Computed values

| formula | space group | functional | density [g/cm³] | energy above competing phases [meV/atom] | cohesive energy [eV/atom] |
|---|---|---|---|---|---|
| rhombohedral CsH₄IF₄ | #146 | GGA-PBE | 2.38 | 22 | 3.14 |